Computed values

Within r²SCAN+rVV10, MgAu2Ga [P6_3/mmc, No. 194] (+0.5% biaxial strain in the (11-20) plane) is found to have a density of states within about 0.2 eV of the Fermi level of 0.206 states/eV per atom.
Within r2SCAN, Ni4PtGa3 [Pmma, No. 51] is found to have a states at the Fermi level of 0.55 per eV per atom.
A two-dimensional structure of AuInTe2 [Pccm, No. 49] (2 layers) was studied in HSE06+D3, where its cleavage energy equals 0.2 J/m².
Sr3SbBO3 [P63/mmc] was studied in r2SCAN, where its nearest neighbours (B–O) equals 1.38 Å, its nearest neighbours (Sr–O) equals 2.55 Å and its nearest neighbours (Sr–Sb) equals 3.42 Å.
Within r²SCAN + spin-orbit coupling, Rb2K3AgBr6 [C2/m, No. 12] is found to have a r2SCAN gap with the coupling of 3.46 eV.
Within HSE06, (NO)(CO2)(BF4) [P21/m] is found to have a calculated least direct gap of 4.65 eV.
Within r2SCAN, Zr5Ge2As2 [Cmce] is found to have a states at the Fermi level of 0.29 per eV per atom.
Within r²SCAN + spin-orbit coupling, Ba2CuZnO2Se2 [P3m1, No. 156] is found to have an orbital moments (spins along c, Cu) of 0.019 μB and an orbital moments (spins along a, Cu) of 0.050 μB.
Within r²SCAN + spin-orbit coupling, Sr2AcSbO6 [P2_1/c, No. 14] is found to have a valence spin splitting of 0.00 meV, a valence spin splitting coefficient α of 0.00 eV Å, a conduction spin splitting of 0.00 meV and a conduction spin splitting coefficient α of 0.00 eV Å.
A defect pair of calcium at the lanthanum position and an interstitial hydrogen atom (Ca(La)–H(i)) in rhombohedral perovskite lanthanum aluminium oxide was studied in HSE06, where its net spin moment (charge +1) equals 1 μB, its net spin moment (charge 0) equals 0 μB and its net spin moment (charge -2) equals 0 μB.
HgZn3Se4 [P-4m2] was studied in r2SCAN, where its calculated smallest direct gap equals 1.000 eV.
Within r2SCAN, ScAuSi [P6_3mc, No. 186] is found to have a mean Bader basin volume (Sc) of 10.9 Å³, a mean Bader basin volume (Au) of 25.0 Å³ and a mean Bader basin volume (Si) of 17.5 Å³.
Within r2SCAN, CaScAu2Ga2 [P-3m1, No. 164] is found to have an interband ε2 (0.5 eV) of 17, an interband ε2 (0.75 eV) of 17, an interband ε2 (1 eV) of 15, an interband ε2 (1.25 eV) of 11, an interband ε2 (1.5 eV) of 15 and an interband ε2 (2 eV) of 19.
In the lab, KGaSnSe4 (β, monoclinic) shows a band gap of 1.73 eV (composition K0.996Ga1.038Sn0.963Se4). KGaSnSe4 [I222, No. 23] was studied in MS2, where its calculated band gap equals 2.1 eV.
MgMn4O4F6 [P1, No. 1] was studied in r²SCAN+U, where its volume equals 11 Å³ per atom.
Within r²SCAN+rVV10, C2H5Cl [P2_1/c, No. 14] is found to have an elastic constant (C11) of 15.4 GPa, an elastic constant (C12) of 6.5 GPa, an elastic constant (C13) of 5.8 GPa, an elastic constant (C22) of 17.6 GPa, an elastic constant (C23) of 5.3 GPa and an elastic constant (C33) of 13.9 GPa.
Within r²SCAN+rVV10, Cs2PtSb2 [Cmcm, No. 63] is found to have an elastic constant (C11) of 25.8 GPa, an elastic constant (C12) of 14.3 GPa, an elastic constant (C13) of 5.7 GPa, an elastic constant (C22) of 31.7 GPa, an elastic constant (C23) of 19.9 GPa and an elastic constant (C33) of 37.7 GPa.
Within r2SCAN, La2CuInSe5 [Pnma, No. 62] is found to have a distance to the next valence band of 0.00 eV.
Ba4Bi2O [P2_1/m, No. 11] was studied in HSE06 + spin-orbit coupling, where its undoped Seebeck coefficient (third, 600 K) equals 164 μV/K and its undoped Seebeck coefficient (third, 900 K) equals 152 μV/K.
Nd2FeRhO6 [P4/mmm, No. 123] was studied in PBEsol, where its formation energy equals -2.1 eV per atom.
Zn2Fe3RhO8 [R-3m, No. 166] was studied in r²SCAN+U, where its mean spins with what they induce (Fe) equals 5 μB.
RbLiGaI3 [P2_1/m, No. 11] was studied in r²SCAN+rVV10, where its formation energy equals -1.1 eV per atom.
Within PET-OMat-S (machine-learned potential), Heusler Co2MnGa [Fm-3m] (-2% biaxial strain in the (111) plane) is found to have a lowest optical phonon at the zone centre (negative if imaginary) of 227.2 cm⁻¹.
Within WC, HfTiNbAu [P4mm, No. 99] is found to have a density of states within about 0.2 eV of the Fermi level of 0.991 states/eV per atom and a mean Fermi velocity of 3.644 10⁵ m/s.